PET-OMat-S (machine-learned potential) predicts that W6Ag [C2/m] has a unit-cell volume (14 atoms) of 228.5 Å³.

r²SCAN gives Pt3BiSb2 [Cmcm] a unit cell volume of 518.2 Å³ and a number of formula units Z of 4.

r²SCAN+rVV10 predicts that Pd2HfTaSe6 [Cm] has a cell volume of 454.8 Å³ and a number of formula units Z of 2.

GGA-PBEsol gives Cu2GeO3 [Cm] a unit cell volume of 270.9 Å³, a number of formula units Z of 4 and a volume per atom of 11.29 Å³.

MACE-MPA-0 (machine-learned potential) gives K2CdSe2O6 [R-3m, No. 166] a conventional cell volume (hexagonal axes, 33 atoms) of 566.2 Å³.

PET-OMat-S (machine-learned potential) gives Ti2TaSi6 [C222, No. 21] a unit cell volume of 258.2 Å³, a number of formula units Z of 2 and a volume per atom of 14.35 Å³.

HSE06 gives Ba2ZrSnO6 [Fm-3m, No. 225] a cell volume (40 atoms) of 573.6 Å³.

GGA-PBE gives YIrC2 [Amm2] a volume of the unit cell of 109.6 Å³ and a number of atoms in the cell of 8.

GGA-PBEsol predicts that Ru2PtCu4Al3 [P3m1] has a unit cell volume (Z = 1) of 146.3 Å³ and a volume per atom of 14.63 Å³.

r²SCAN gives ScZrGa [P63/mmc, No. 194] a conventional cell volume of 121.3 Å³ and a number of formula units Z of 2.

LDA+SOC gives simple cubic antimony a volume of the unit cell (1 atom) of 28.33 Å³.

r²SCAN gives Sc2O2Te [P-3m1] a cell volume V (Z = 1) of 79.40 Å³.

r²SCAN gives RbCaFe4As4 [P4/mmm, No. 123] a cell volume V of 205.9 Å³ and a number of atoms in the cell of 10.

r²SCAN+SOC predicts that V3WSi2C2 [P3m1, No. 156] has a unit cell volume of 93.00 Å³ and a number of atoms in the cell of 8.

r²SCAN+rVV10 gives Cs2RhBr5 [I4mm, No. 107] a unit cell volume (16 atoms) of 584.6 Å³.

GGA-PBEsol predicts that Ir3PtCu4 [P4/mmm, No. 123] has a unit cell volume of 103.8 Å³ and a number of atoms in the cell of 8.